Calculated properties

DFT-r2SCAN gives InCo4Ti (F-43m, No. 216) a ρ of 8.36 g/cm^3.

r²SCAN+rVV10 gives amorphous La60Hf40 oxide (remark: a learned potential made the glass) a mass density of 7.32 g/cm^3.

r²SCAN+rVV10 gives non-crystalline Zr0.91La0.09O1.96 (remark: a learned potential made the glass) a mass density of 5.627 g/cm^3, a tensile modulus of 130.125 GPa, a mean cation coordination number of 6.644, a bond length averaged over all bonds of 2.174 Å and an energy of formation ΔEf of -3.676 eV/atom.

DFT-r2SCAN predicts that Al6Sr2Ba7O18 (Pnnm, No. 58) has a ρ of 4.80 g/cm^3, an energy relative to the most stable decomposition products of -10 meV atom⁻¹ and an energy of cohesion of 5.92 eV/atom.

DFT-r2SCAN predicts that V8Bi7SrO32 (P1, No. 1) has a ρ of 6.38 g/cm^3.

DFT-r2SCAN predicts that MgGa3GeP5 (I-42d) has a ρ of 3.66 g/cm^3, an energy relative to the most stable decomposition products of 22 meV atom⁻¹ and an energy of cohesion of 3.56 eV/atom.

r²SCAN+rVV10 predicts that In2TeSe4 (I4/m, No. 87) has a ρ of 5.59 g/cm^3, an energy relative to the most stable decomposition products of -4 meV atom⁻¹ and an energy of cohesion of 3.13 eV/atom.

DFT-r2SCAN predicts that hcp Eu (P63/mmc) has a ρ of 5.91 g/cm^3. Experiment gives Eu (Im-3m) a density of 5.24 g/cm³ (given as specific gravity).

DFT-r2SCAN gives SnCu2SiP4 (Ama2, No. 40) a ρ of 4.289 g/cm^3, a mean nearest-neighbor separation of 2.276 Å, a lattice parameter along the a axis of 7.509 Å, a lattice parameter b of 7.655 Å and a unit-cell parameter c of 10.72 Å.

DFT-r2SCAN gives Hf2MnO3 (P-62c) a ρ of 10.53 g/cm^3, a mean nearest-neighbor separation of 2.125 Å, a lattice parameter along the a axis of 5.197 Å, a unit-cell parameter c of 6.203 Å, a mean Hf–neighbor distance (3 nearest neighbors) of 2.149 Å and a mean Mn–neighbor distance (3 nearest neighbors) of 2.219 Å.

DFT-r2SCAN predicts that Au4Pd7Mg (P-1, No. 2) has a ρ of 13.59 g/cm^3, an energy relative to the most stable decomposition products of 5 meV atom⁻¹, an energy of cohesion of 3.90 eV/atom and a Fermi-level density of states of 0.49 per eV per atom.

r²SCAN+rVV10 predicts that RbLaSi(CN2)4 (I-4) has a ρ of 2.86 g/cm^3, an energy relative to the most stable decomposition products of 34 meV atom⁻¹ and an energy of cohesion of 5.91 eV/atom.

r²SCAN+U predicts that Sr2MnRhO6 (I4/m) has a ρ of 6.15 g/cm^3.

DFT-r2SCAN gives Ni4Sc3Si4 (Immm, No. 71) a ρ of 5.16 g/cm^3, an energy relative to the most stable decomposition products of -1 meV atom⁻¹, an energy of cohesion of 5.34 eV/atom and a Fermi-level density of states of 0.42 per eV per atom.

r²SCAN+rVV10 gives Cd2CaSr2Sb2F4 (I4/mmm, No. 139) a ρ of 5.57 g/cm^3, an energy relative to the most stable decomposition products of 76 meV atom⁻¹ and an energy of cohesion of 4.18 eV/atom.

DFT-r2SCAN predicts that InCoLa (C2/m, No. 12) has a ρ of 7.67 g/cm^3.

DFT-r2SCAN predicts that Mo2Y2Si2C (C2/m, No. 12) has a ρ of 5.91 g/cm^3, an energy relative to the most stable decomposition products of -50 meV atom⁻¹, an energy of cohesion of 5.87 eV/atom and a Fermi-level density of states of 0.24 per eV per atom.

r²SCAN+rVV10 predicts that scandium orthovanadate (P2/c, No. 13) has a ρ of 4.38 g/cm^3, an energy relative to the most stable decomposition products of 38 meV atom⁻¹ and an energy of cohesion of 6.55 eV/atom. In the lab, ScVO4 (I41/amd) shows a density of 3600 kg/m³.

DFT-r2SCAN predicts that Mg2BeCd2HgSe6 (Pm) has a ρ of 5.116 g/cm^3, a mean nearest-neighbor separation of 2.479 Å, a lattice parameter along the a axis of 7.238 Å, a lattice parameter b of 4.169 Å, a unit-cell parameter c of 10.29 Å and an angle β between the conventional lattice vectors a and c of 90.19 deg.

DFT-r2SCAN predicts that GaAl3O6 (R-3) has a ρ of 4.66 g/cm^3, an energy relative to the most stable decomposition products of 11 meV atom⁻¹ and an energy of cohesion of 6.06 eV/atom.

r²SCAN+rVV10 gives non-crystalline Ga0.08Te0.71Se0.21 a mass density of 5.445 g/cm^3, a tensile modulus of 19.763 GPa, an average coordination number Z of 2.400 and a bond length averaged over all bonds of 2.700 Å.

DFT-r2SCAN gives InSc4N5 (R-3m, No. 166) a ρ of 5.21 g/cm^3 and an energy of cohesion of 5.96 eV/atom.

DFT-r2SCAN gives niobium monophosphide (I41md, No. 109) a ρ of 6.44 g/cm^3, an energy relative to the most stable decomposition products of -166 meV atom⁻¹, an energy of cohesion of 6.02 eV/atom and a Fermi-level density of states of 0.05 per eV per atom. In experiments on NbP (I41md), the density is 6.48 g/cm³ (β).

DFT-r2SCAN predicts that dihafnium nitride (Pnnm, No. 58) (spin-restricted) has a ρ of 13.41 g/cm^3, an energy of cohesion of 7.19 eV/atom and a Fermi-level density of states of 0.375 per eV per atom.

DFT-r2SCAN predicts that ZnBa2Ge2OS6 (P-421m, No. 113) has a ρ of 3.82 g/cm^3, an energy relative to the most stable decomposition products of -19 meV atom⁻¹ and an energy of cohesion of 4.29 eV/atom. Experiment gives it a density of 3.85 g/cm³ (tetragonal, calculated from lattice parameters, X-ray).

DFT-r2SCAN gives Ca3Zn3Sb4 (I-43d) a ρ of 5.42 g/cm^3, an energy relative to the most stable decomposition products of 64 meV atom⁻¹ and an energy of cohesion of 2.78 eV/atom.

r²SCAN+rVV10 gives Bi2Sc2Ba2S (I4/mmm, No. 139) a ρ of 6.18 g/cm^3.

r²SCAN+U predicts that VSrO3 (P4/mbm, No. 127) has a ρ of 5.39 g/cm^3 and an energy relative to the most stable decomposition products of -4 meV atom⁻¹.

DFT-r2SCAN predicts that TlPd (P63/mmc, No. 194) has a ρ of 11.92 g/cm^3, an energy relative to the most stable decomposition products of 35 meV atom⁻¹, an energy of cohesion of 3.30 eV/atom and a Fermi-level density of states of 0.33 per eV per atom.

DFT-r2SCAN predicts that W3VNb4 (Pmmm, No. 47) has a ρ of 12.1 g/cm^3.

DFT-PBEsol predicts that ScRbSe2 (R-3m, No. 166) has a ρ of 4.484 g/cm^3, a mean nearest-neighbor separation of 2.879 Å, a lattice parameter along the a axis of 3.976 Å, a unit-cell parameter c of 23.40 Å and a Sc-site bond length averaged over the 6 nearest neighbours of 2.724 Å.

r²SCAN+rVV10 gives La7Se8 (Fm-3m, No. 225) a ρ of 5.95 g/cm^3, an energy relative to the most stable decomposition products of 25 meV atom⁻¹, an energy of cohesion of 5.68 eV/atom and a Fermi-level density of states of 0.45 per eV per atom.